Calculated properties

Crystal; Symmetry; Theory; Atomic volume [A^3/atom]
monoclinic CaGa2VO6; C2/c, #15; r2SCAN+U; 13.0
W2Re2S7Te; Pm; r2SCAN+D3(BJ); 18.6